Task: estimate the PBEsol result for Ti3NbSi4 [Pmmm].
Answer: unit cell volume (Z = 1) 116.2 Å³

Q: What does PBEsol give for Ba3La2S6 [I4/mmm]?
A: The cell volume (Z = 2) is 712.3 Å³.

Q: What does PBE give for rhombohedral CoAuIn2Al2 intermetallic [R-3m, no. 166]?
A: The volume of the unit cell (hexagonal axes) is 360.4 Å³, the number of atoms in the cell is 18 and the volume per atom is 20.02 Å³.

Task: estimate the SevenNet-l3i5 (machine-learned potential) result for tetragonal RuLaBa2S5O [I4mm, no. 107] (remark: not the ground state).
Answer: unit cell volume 486.7 Å³ and number of atoms in the cell 20

Q: What does PBEsol give for cubic indium nitride?
A: The unit cell volume (8 atoms) is 124.0 Å³.

Task: estimate the r²SCAN result for InB [P-1].
Answer: volume of the unit cell 1262 Å³ and number of atoms in the cell 72

Q: What does GFN1-xTB (tight binding) give for γ-copper(I) bromide?
A: The unit cell volume (8 atoms) is 196.0 Å³.

Task: estimate the r²SCAN result for trigonal BaZn2Bi2 intermetallic [P-3m1, no. 164].
Answer: unit cell volume (5 atoms) 156.0 Å³

Task: estimate the r²SCANh result for triclinic Be7H4Te5 [P1, no. 1].
Answer: unit-cell volume (Z = 1) 274.2 Å³

Q: What does r²SCAN+rVV10 give for B31 rhodium silicide?
A: The unit cell volume is 108.4 Å³, the number of atoms in the cell is 8 and the volume per atom is 13.55 Å³.

Q: What does r²SCAN give for CaIr3 [P3m1]?
A: The conventional cell volume is 1293 Å³ and the number of atoms in the cell is 76.

Task: estimate the r²SCAN+U result for rhombohedral CoSnB2O6 [R-3, no. 148].
Answer: unit cell volume (hexagonal axes) 289.5 Å³ and number of atoms in the cell 30

Task: estimate the r²SCAN+D3(BJ) result for monoclinic vanadium tin selenide (VSn3Se8) [P2/m, no. 10].
Answer: cell volume V (12 atoms) 297.7 Å³

Task: estimate the MACE-MPA-0 (machine-learned potential) result for triclinic NiPdCaSrAs4 [P1, no. 1].
Answer: unit cell volume (16 atoms) 331.5 Å³

Q: What does r²SCAN give for Zr4Si3Ge5 [Cm]?
A: The volume of the conventional unit cell is 424.6 Å³, the number of formula units Z is 2 and the volume per atom is 17.69 Å³.

Q: What does r²SCAN give for Pd5Zn4Al [P4/mmm]?
A: The unit-cell volume (10 atoms) is 139.9 Å³.

Task: estimate the r²SCAN result for BaAl2O4 [P212121].
Answer: unit cell volume (Z = 4) 416.9 Å³ and volume per atom 14.89 Å³

Q: What does r²SCAN give for tetragonal Ga4BN5 [P-4m2, no. 115]?
A: The conventional cell volume (Z = 1) is 117.2 Å³.

Q: What does HSEsol give for rhombohedral cesium rubidium zinc phosphide (Cs2Rb2ZnP2) [R-3m, no. 166]?
A: The unit cell volume (hexagonal axes, Z = 3) is 829.7 Å³ and the volume per atom is 39.51 Å³.

Task: estimate the PBE result for orthorhombic Ge2ZrSiO6 [Amm2, no. 38].
Answer: unit cell volume (Z = 2) 263.8 Å³

Q: What does PBEsol give for orthorhombic yttrium gallium silicide (Y2GaSi2) [Immm, no. 71]?
A: The unit cell volume is 198.2 Å³, the number of atoms in the cell is 10 and the volume per atom is 19.82 Å³.

Q: What does r²SCAN give for cubic V3Co3Ga2 intermetallic [Pn-3m, no. 224]?
A: The conventional cell volume is 192.8 Å³ and the number of formula units Z is 2.

Q: What does r²SCAN+D3(BJ)-ATM+SOC give for CIN [R3m]?
A: The cell volume (hexagonal axes) is 233.1 Å³ and the number of formula units Z is 3.

Q: What does vdW-DF-cx give for orthorhombic Si2SeS3 [P222_1, no. 17]?
A: The unit cell volume is 267.5 Å³ and the number of atoms in the cell is 12.

Task: estimate the r²SCAN result for monoclinic HfTeO5 [C2/c, no. 15].
Answer: unit cell volume 349.4 Å³ and number of atoms in the cell 28

Task: estimate the PBEsol result for H4MnSb3NS6 [R3].
Answer: volume of the conventional unit cell (hexagonal axes) 812.7 Å³ and number of formula units Z 3

Q: What does SevenNet-0 (machine-learned potential) give for tetragonal TaMo8 intermetallic [I4/mmm, no. 139]?
A: The cell volume V (Z = 2) is 291.2 Å³.

Task: estimate the PBE result for rhombohedral calcium gallium arsenide (CaGa2As2) [R-3m, no. 166].
Answer: conventional cell volume (hexagonal axes, 15 atoms) 355.9 Å³

Task: estimate the r²SCAN result for rhombohedral AgBa2O2Cl [R-3m, no. 166].
Answer: conventional cell volume (hexagonal axes) 468.2 Å³ and number of formula units Z 3

Task: estimate the PBEsol result for rhombohedral W2NiAl3 intermetallic [R-3m, no. 166].
Answer: unit cell volume (hexagonal axes, 18 atoms) 243.4 Å³ and volume per atom 13.52 Å³

Q: What does MACE-MPA-0 (machine-learned potential) give for antiperovskite Rb3AuO [Pm-3m]?
A: The cell volume V (5 atoms) is 170.4 Å³ and the volume per atom is 34.08 Å³.

Q: What does r²SCAN+rVV10 give for alpha-cesium chloride?
A: The cell volume (Z = 1) is 68.32 Å³.